| crystal | symmetry | theory | calculated density [g/cm3] | E_hull (compound itself excluded from the hull) [meV per atom] | cohesive energy [eV atom⁻¹] | density of states at the Fermi level [per eV per atom] | experiment |
|---|---|---|---|---|---|---|---|
| Ag2ReI2Cl4 | I4/mmm, No. 139 | r²SCAN+rVV10 | 5.44 | 170 | 2.96 | 0.35 | - |
| WNiSiP | P63mc, No. 186 | PBE | 9.08 | 99 | 5.66 | 0.45 | - |
| CaGa2 | P63/mmc | r2SCAN | 4.74 | -36 | 3.19 | 0.09 | - |
| TaWSe4 | Pm, No. 6 | r²SCAN+rVV10 | 8.83 | 0 | 5.37 | 0.08 | W0.50Ta0.50Se2 (alloy, CdCl2 type, R-3m): density 8.999 g/cm³ (powder, X-ray density) |